Computed values

r²SCAN predicts that Si$_{4}$GeC$_{3}$ in P$\bar{4}$3m (under biaxial strain of -0.8% in the (001) plane) has a lowest optical phonon frequency at Γ (imaginary shown as negative) of 215.6 cm^-1.

r2SCAN+D3(BJ) predicts that stannic chloride in I$\bar{4}$2m has a lowest optical phonon frequency at Γ (imaginary shown as negative) of 63.04 cm^-1.